Simulation summary

When V_{Rb} in Rb5LiO2Te (P4/mmm) (on the 1a site, fractional coordinates 0, 0, 0) is calculated with r²SCAN+rVV10 with HSE06 band edges (remark: further charges may be stable), the zero-phonon energy for electron capture at a centre of charge 0 is 1.32 eV, the reorganization energy for electron capture by the q = 0 defect is 0.45 eV, the mean phonon energy Eph for capture of an electron by the 0 charge state is 35 meV, the Huang–Rhys factor S (lower bound, electron capture, q = 0) is 13.0, the classical electron capture barrier ΔEb (initial charge 0) is 0.41 eV and the emission maximum assuming radiative electron capture by a center of charge 0 is 0.86 eV.
We ran r²SCAN with HSE06 band edges on Fe_{Ca} in dicalcium stannide (Pnma) (direct coordinates 0.16 0.25 0.57, Wyckoff symbol 4c) and found that its zero-phonon transition energy for hole capture by the q = -1 defect is 0.21 eV and its reorganization energy for hole capture by the q = -1 defect is 0.07 eV.
When Li_{Mg} in magnesium metasilicate ilmenite is calculated with r²SCAN with HSE06 band edges (remark: further charges may be stable), the zero-phonon energy for electron capture at a centre of charge 0 is 6.46 eV, the reorganization energy for electron capture by the q = 0 defect is 1.46 eV, the mean phonon energy Eph for capture of an electron by the 0 charge state is 81 meV, the Huang–Rhys factor S (lower bound, electron capture, q = 0) is 18.1, the classical electron capture barrier ΔEb (initial charge 0) is 4.27 eV and the emission maximum assuming radiative electron capture by a center of charge 0 is 5.00 eV.
When O vacancy in Sr3CaO4 (Cmmm) (site 4i at 0 0.26 0) is calculated with r²SCAN with HSE06 band edges (remark: further charges may be stable), the zero-phonon energy for electron capture at a centre of charge +2 is 2.49 eV, the reorganization energy for electron capture by the q = +2 defect is 0.81 eV, the mean phonon energy Eph for capture of an electron by the +2 charge state is 44 meV, the Huang–Rhys factor S (lower bound, electron capture, q = +2) is 18.4, the classical electron capture barrier ΔEb (initial charge +2) is 0.88 eV and the emission maximum assuming radiative electron capture by a center of charge +2 is 1.68 eV.
We ran r²SCAN with HSE06 band edges on Ti_{Nb} in Sr2GaNbO6 (I4/m) and found that its zero-phonon energy for electron capture at a centre of charge 0 is 4.06 eV, its reorganization energy for electron capture by the q = 0 defect is 1.00 eV, its mean phonon energy Eph for capture of an electron by the 0 charge state is 54 meV, its Huang–Rhys factor S (lower bound, electron capture, q = 0) is 18.4, its classical electron capture barrier ΔEb (initial charge 0) is 2.35 eV and its emission maximum assuming radiative electron capture by a center of charge 0 is 3.06 eV.
We ran r²SCAN+rVV10 with HSE06 band edges on Cd_{Te} in ordered Mg0.5Cd0.5Te (P3m1) (on the 1a site, fractional coordinates 0, 0, 0.63) and found that its zero-phonon transition energy for hole capture by the q = +1 defect is 1.15 eV, its reorganization energy for hole capture by the q = +1 defect is 0.39 eV, its average phonon energy for hole capture in charge state +1 is 12 meV, its classical barrier height Eb for nonradiative h⁺ capture at q = +1 is 0.36 eV, its PL band maximum ħω_max for radiative capture of a VBM hole in charge state +1 is 0.75 eV and its FWHM at room temperature of the luminescence from hole capture by a centre of charge +1 is 0.34 eV.
We ran r²SCAN with HSE06 band edges on O_{i} in strontium indate (Pnma) (remark: further charges may be stable) and found that its zero-phonon energy for electron capture at a centre of charge +1 is 2.56 eV, its reorganization energy for electron capture by the q = +1 defect is 0.86 eV, its mean phonon energy Eph for capture of an electron by the +1 charge state is 60 meV, its Huang–Rhys factor S (lower bound, electron capture, q = +1) is 14.4, its classical electron capture barrier ΔEb (initial charge +1) is 0.84 eV and its emission maximum assuming radiative electron capture by a center of charge +1 is 1.70 eV.
We ran r²SCAN with HSE06 band edges on Li on C's site in C (Fd-3m) and found that its zero-phonon energy for electron capture at a centre of charge 0 is 2.86 eV, its reorganization energy for electron capture by the q = 0 defect is 0.36 eV, its mean phonon energy Eph for capture of an electron by the 0 charge state is 69 meV and its emission maximum assuming radiative electron capture by a center of charge 0 is 2.50 eV.
We ran r²SCAN with HSE06 band edges on Cl_{S} in sodium metathioborate (R-3c) (Wyckoff 18e, x = 0.24, y = 0, z = 0.25) (remark: further charges may be stable) and found that its zero-phonon transition energy for hole capture by the q = 0 defect is 2.29 eV, its reorganization energy for hole capture by the q = 0 defect is 0.83 eV, its average phonon energy for hole capture in charge state 0 is 57 meV, its HR factor S, lower limit (h⁺ capture, charge state 0) is 14.5, its classical barrier height Eb for nonradiative h⁺ capture at q = 0 is 0.63 eV and its PL band maximum ħω_max for radiative capture of a VBM hole in charge state 0 is 1.45 eV.
We ran r²SCAN with HSE06 band edges on Sr vacancy in Sr2YSbO6 (P21/c) and found that its zero-phonon energy for electron capture at a centre of charge -1 is 4.29 eV, its reorganization energy for electron capture by the q = -1 defect is 1.28 eV, its mean phonon energy Eph for capture of an electron by the -1 charge state is 53 meV, its Huang–Rhys factor S (lower bound, electron capture, q = -1) is 24.2, its classical electron capture barrier ΔEb (initial charge -1) is 1.78 eV and its emission maximum assuming radiative electron capture by a center of charge -1 is 3.01 eV.
We ran r²SCAN with HSE06 band edges on V_{Ge} in clinopyroxene CaZnGe2O6 and found that its zero-phonon transition energy for hole capture by the q = -1 defect is 2.29 eV, its reorganization energy for hole capture by the q = -1 defect is 1.31 eV and its classical barrier height Eb for nonradiative h⁺ capture at q = -1 is 0.18 eV.
When I on Te's site in InTe (R-3m) is calculated with r²SCAN+rVV10 with HSE06 band edges (remark: further charges may be stable), the zero-phonon transition energy for hole capture by the q = -1 defect is 0.73 eV, the reorganization energy for hole capture by the q = -1 defect is 0.34 eV, the average phonon energy for hole capture in charge state -1 is 11 meV, the HR factor S, lower limit (h⁺ capture, charge state -1) is 30.7, the classical barrier height Eb for nonradiative h⁺ capture at q = -1 is 0.11 eV and the PL band maximum ħω_max for radiative capture of a VBM hole in charge state -1 is 0.39 eV.